DFT results

Formula	Space group	Case	Theory	Film thickness measured between the outermost atomic centers [Å]	Shortest interatomic distance [Å]
trigonal Ba2H3I	P-3m1, no. 164	(11-20) facet, 8.9 Å thick layer	HSE06 hybrid DFT	7.128	2.494